- ordered ZnTe0.25Se0.75 (space group No. 215), Li substitutional on Zn: HSE06 (remark: further charges may be stable) transition level above valence band (0/-1) 0.10 eV, transition level below conduction band (0/-1) 2.03 eV
- SrCuTeF (space group P4/nmm): r2SCAN quadrupole coupling size (Cu) 2.34 MHz, highest NQR line (Cu) 1.17 MHz, field gradient Vzz (Te) 1.69 ×10²¹ V/m², field gradient's asymmetry (Te) 0.00, field gradient Vzz (F) -0.153 ×10²¹ V/m², field gradient's asymmetry (F) 0.00
- Br6PbSn2 (space group No. 166): r²SCAN+rVV10 hole mass (in the ab plane) 1.2 m_e, hole mass (along c) 28 m_e
- AgCs2F4 (space group No. 64): PBE+D3 lattice constant a 14.357 Å, lattice constant b 6.521 Å, lattice constant c 6.521 Å
- GaInO4Zn (space group No. 10), In-site vacancy neighboring a Hf substitutional on In, an ordered alloy: PBE0 (remark: Hf_In–v_In can rearrange into a lower defect) transition level above valence band (-1/-2) 1.63 eV
- AsGaIn4P4 (space group No. 160): PBEsol volume 25 Å³ per atom
- HgSSe2Zn2 (space group No. 44): HSE06 calculated smallest direct gap 1.415 eV
- Bi in contact with InGaAs2(001): r²SCAN with HSE06 band edges (remark: this method failed a lab check: a barrier's change between two contacts on one III–V crystal; this method failed a lab check: a barrier's change between two nitrides or other such compounds on Si or Ge) electron barrier -0.05 eV, hole barrier 0.57 eV
- Ca2GaP2Rh5 (space group No. 127): r2SCAN unscreened plasma energy of free electrons 3.32 eV, least unscreened plasma energy over polarisations 1.90 eV, lowest plasmon 18.01 eV, sunlight absorbed by an opaque piece 46 %, daylight through a 10 nm film 26 %, width of hyperbolic range 0.00 eV
- Au4BaGaIn2 (space group No. 166): r2SCAN (remark: metallic, and in good metals electrons carry most of the heat) bulk over shear modulus 6.05, longitudinal sound speed 2.60 km/s, transverse sound speed 0.96 km/s, mean sound speed 1.09 km/s, Debye temperature 113 K, minimum lattice thermal conductivity 0.31 W/(m K)
- Y4C2F (space group Imma): r2SCAN colour CIELAB (L*) 61, colour CIELAB (a*) 1, colour CIELAB (b*) 3, colour CIELAB (C*) 3
- CN2Ta6 (space group No. 164): r2SCAN density of states within about 0.4 eV of the Fermi level 0.386 states/eV per atom
- CoHoO3 (space group No. 62): r²SCAN+U shifted to the HSE06 gap refractive index at long wavelengths 2.34, electronic permittivity 5.46, refractive index at 589 nm 2.46, birefringence at long wavelengths 0.048, birefringence at 589 nm 0.060, Abbe number 13
- MgTi2O5 (space group Cmc21): r2SCAN electrons per atom (filled shells, Ti 3d) 1.9, band centre from the valence band top (filled shells, Ti 3d) -2.99 eV, electrons per atom (filled shells, O 2p) 5.0, band centre from the valence band top (filled shells, O 2p) -2.09 eV
- CuNO3 (space group No. 62): HSE06+D3 calculated band gap 2.6 eV
- ordered Sc0.75Al0.25N (space group No. 139), at 5 GPa: PBEsol volume 10 Å³ per atom